Computed values

DFT-r2SCAN gives tetragonal ordered Mg0.25Cd0.75Te in I-42m, #121 a root mean square displacement (RMSD) of magnesium atoms along a single axis at 0 K of 6.3 pm, a root mean square displacement (RMSD) of magnesium atoms along a single axis at 300 K of 14.1 pm, a root mean square displacement (RMSD) of cadmium atoms along a single axis at 0 K of 4.9 pm, a root mean square displacement (RMSD) of cadmium atoms along a single axis at 300 K of 15.2 pm, a root mean square displacement (RMSD) of tellurium atoms along a single axis at 0 K of 4.3 pm and a root mean square displacement (RMSD) of tellurium atoms along a single axis at 300 K of 13.0 pm.
DFT-r2SCAN predicts that monoclinic Mg(HSeO3)2 (magnesium hydrogen selenite) in P21/c, #14 has a root mean square displacement (RMSD) of hydrogen atoms along a single axis at 0 K of 12.4 pm, a root mean square displacement (RMSD) of hydrogen atoms along a single axis at 300 K of 15.0 pm, a root mean square displacement (RMSD) of oxygen atoms along a single axis at 0 K of 6.5 pm, a root mean square displacement (RMSD) of oxygen atoms along a single axis at 300 K of 11.9 pm, a root mean square displacement (RMSD) of magnesium atoms along a single axis at 0 K of 5.3 pm and a root mean square displacement (RMSD) of magnesium atoms along a single axis at 300 K of 9.2 pm.
DFT-r2SCAN predicts that β-barium orthotitanate has a root mean square displacement (RMSD) of oxygen atoms along a single axis at 0 K of 6.8 pm, a root mean square displacement (RMSD) of oxygen atoms along a single axis at 300 K of 12.3 pm, a root mean square displacement (RMSD) of titanium atoms along a single axis at 0 K of 4.0 pm, a root mean square displacement (RMSD) of titanium atoms along a single axis at 300 K of 8.0 pm, a root mean square displacement (RMSD) of barium atoms along a single axis at 0 K of 3.9 pm and a root mean square displacement (RMSD) of barium atoms along a single axis at 300 K of 9.8 pm.
DFT-r2SCAN gives orthorhombic Sc2Se3 (scandium(III) selenide) in Fddd, #70 a root mean square displacement (RMSD) of scandium atoms along a single axis at 0 K of 4.8 pm, a root mean square displacement (RMSD) of scandium atoms along a single axis at 300 K of 9.1 pm, a root mean square displacement (RMSD) of selenium atoms along a single axis at 0 K of 4.2 pm and a root mean square displacement (RMSD) of selenium atoms along a single axis at 300 K of 8.8 pm.
DFT-r2SCAN predicts that orthorhombic PbTi2O5 in Pmmn, #59 has a root mean square displacement (RMSD) of oxygen atoms along a single axis at 0 K of 6.1 pm, a root mean square displacement (RMSD) of oxygen atoms along a single axis at 300 K of 10.1 pm, a root mean square displacement (RMSD) of titanium atoms along a single axis at 0 K of 3.9 pm, a root mean square displacement (RMSD) of titanium atoms along a single axis at 300 K of 7.7 pm, a root mean square displacement (RMSD) of lead atoms along a single axis at 0 K of 3.7 pm and a root mean square displacement (RMSD) of lead atoms along a single axis at 300 K of 10.7 pm.